compound & space group & case & method & result & experiment \\
\hline
3C-gallium monophosphide & - & - & r2SCAN0 & elastic constant C$_{33}$ 152 GPa; elastic constant C$_{44}$ 77.5 GPa; elastic constant C$_{66}$ 77.5 GPa & C44 70.3 GPa (298 K) \\
ZrIn$_{3}$La$_{3}$Te$_{8}$ & R$\bar{3}$m, #166 & cell parameters taken from Y$_{3}$In$_{3}$ZrTe$_{8}$ & DFT (PBEsol) & elastic constant C$_{33}$ 65.61 GPa; elastic constant C$_{44}$ 35.81 GPa; Poisson's ratio (Hill) 0.223; isotropic aggregate V$_{P}$ 3.199 km/s; S-wave velocity of the polycrystalline material 1.911 km/s; elastic Debye temperature θ$_{D}$ 196.9 K & - \\
H4SnNCl3 & R3 & - & r2SCAN+rVV10 & elastic constant C$_{33}$ 14.67 GPa; elastic constant C$_{44}$ 8.85 GPa; Poisson's ratio (Hill) 0.390; isotropic aggregate V$_{P}$ 2.838 km/s; S-wave velocity of the polycrystalline material 1.207 km/s; elastic Debye temperature θ$_{D}$ 151.8 K & - \\
β-brass (CuZn) & Pm-3m & - & optB86b-vdW & elastic constant C$_{33}$ 132 GPa; elastic constant C$_{44}$ 86.3 GPa; elastic constant C$_{66}$ 86.3 GPa & C44 82.4 GPa (298 K, adiabatic) \\
Pt$_{3}$ZrSi$_{2}$ & P6/mmm, #191 & - & hybrid DFT (HSE06) & elastic constant C$_{33}$ 381.4 GPa; elastic constant C$_{44}$ 34.67 GPa; Poisson's ratio (Hill) 0.410; isotropic aggregate V$_{P}$ 4.562 km/s; S-wave velocity of the polycrystalline material 1.778 km/s; elastic Debye temperature θ$_{D}$ 238.1 K & - \\
W2Al & I4/mcm & - & DFT (r2SCAN) & elastic constant C$_{33}$ 419.0 GPa; elastic constant C$_{44}$ 127.3 GPa; Poisson's ratio (Hill) 0.292; isotropic aggregate V$_{P}$ 5.331 km/s; S-wave velocity of the polycrystalline material 2.889 km/s; elastic Debye temperature θ$_{D}$ 386.9 K & - \\
Cu & Fm-3m & - & revTPSS & elastic constant C$_{33}$ 219 GPa; elastic constant C$_{44}$ 104 GPa; elastic constant C$_{66}$ 104 GPa & C44 75.4 GPa (fcc), C66 75.2 GPa (single crystal) \\
Ir$_{3}$FeNb$_{4}$ & I4/mmm, #139 & - & DFT (PBEsol) & elastic constant C$_{33}$ 403.8 GPa; elastic constant C$_{44}$ 117.9 GPa; Poisson's ratio (Hill) 0.357; isotropic aggregate V$_{P}$ 5.247 km/s; S-wave velocity of the polycrystalline material 2.476 km/s; elastic Debye temperature θ$_{D}$ 335.1 K & - \\
γ-copper monobromide & - & - & RPBE & elastic constant C$_{33}$ 42.4 GPa; elastic constant C$_{44}$ 17.8 GPa; elastic constant C$_{66}$ 17.8 GPa & C44 14.7 GPa \\
Cu$_{2}$TeBr$_{6}$ & R$\bar{3}$, #148 & - & rVV10 & elastic constant C$_{33}$ 25.91 GPa; elastic constant C$_{44}$ 5.29 GPa; Poisson's ratio (Hill) 0.325 & - \\
Ag$_{3}$RhLi$_{4}$ & R$\bar{3}$m, #166 & - & hybrid DFT (HSE06) & elastic constant C$_{33}$ 106.5 GPa; elastic constant C$_{44}$ 15.52 GPa; Poisson's ratio (Hill) 0.346; isotropic aggregate V$_{P}$ 3.471 km/s; S-wave velocity of the polycrystalline material 1.684 km/s; elastic Debye temperature θ$_{D}$ 230.9 K & - \\
Lu$_{3}$As$_{2}$S & P$\bar{3}$m1, #164 & - & DFT (PBEsol) & elastic constant C$_{33}$ 150.5 GPa; elastic constant C$_{44}$ 84.05 GPa; isotropically averaged Drude plasma energy 4.477 eV; in-plane Drude plasma frequency 4.662 eV; bare c-axis plasma frequency ω$_{p}$,c 4.081 eV; direction-averaged resistivity scaling figure of merit (ρ$_{0λ}$) 20.57 10⁻¹⁶ Ω m² & - \\
Pd$_{4}$Ta & I4/m, #87 & - & DFT (PBEsol) & elastic constant C$_{33}$ 294.0 GPa; elastic constant C$_{44}$ 113.2 GPa; Poisson's ratio (Hill) 0.344; isotropic aggregate V$_{P}$ 4.944 km/s; S-wave velocity of the polycrystalline material 2.410 km/s; elastic Debye temperature θ$_{D}$ 327.6 K & - \\
mercury(II) telluride & F$\bar{4}$3m, #216 & - & revTPSS & elastic constant C$_{33}$ 47.2 GPa; elastic constant C$_{44}$ 19.3 GPa; elastic constant C$_{66}$ 19.3 GPa & C44 21.1 GPa (zinc blende, 300 K) \\
zinc-blende CuCl & F-43m & - & r2SCAN+D4 & elastic constant C$_{33}$ 66.2 GPa; elastic constant C$_{44}$ 12.4 GPa; elastic constant C$_{66}$ 12.4 GPa & C44 15.7 GPa (cubic ZnS structure) \\